Calculated properties

Mg2Co3P (R-3m) was studied in DFT (r2SCAN), where its states at the Fermi level equals 0.30 per eV per atom.